Ag4Au3In (Immm) by DFT (r2SCAN) → volume 17.9 Å³ per atom
LaScS$_3$ (Pnma, orthorhombic) by DFT (r2SCAN) → bulk over shear modulus 2.07, longitudinal sound speed 5.66 km/s, transverse sound speed 3.06 km/s, mean sound speed 3.42 km/s, Debye temperature 359 K, minimum lattice thermal conductivity 0.81 W/(m K)
RuCu$_3$ (Pmmm, orthorhombic) by DFT (PBEsol) (remark: without LO-TO splitting) → top optical phonon 255 cm⁻¹
La$_2$Ir$_3$AuGe$_4$ (P$\bar{4}$m2, tetragonal) by DFT (r2SCAN) → permittivity at 633 nm (ε1) -2.0, permittivity at 633 nm (ε2) 11
FrYSe2 (R-3m) by DFT (r2SCAN) → lowest optical phonon at the zone centre (negative if imaginary) 47.50 cm⁻¹, mean electronic relative permittivity 5.152, long-wavelength refractive index (mean over directions) 2.270, birefringence (extraordinary less ordinary index) -0.121
Mg$_3$TaRh$_4$ (Pmmm, orthorhombic) by DFT (r2SCAN) → reflectance (450 nm) 51 %, reflectance (550 nm) 54 %, reflectance (633 nm) 55 %, reflectance (650 nm) 55 %
C$_7$H$_{10}$B$_2$O$_5$ (P$\bar{1}$, triclinic) by r²SCAN+rVV10 → electron density of states mass 5.0 m_e, effective density of conduction states at 300 K 2.8e+20 per cm³, distance to the next conduction band 0.18 eV, hole mass 3.0 m_e, hole density of states mass 5.1 m_e, effective density of valence states at 300 K 2.8e+20 per cm³
LaPuS$_3$ (Pnma, orthorhombic) by DFT (r2SCAN) → energy above hull 0.0 meV/atom, cohesive energy 5.55 eV/atom, density 6.59 g/cm³, formation energy with spin-orbit coupling -2.331 eV/atom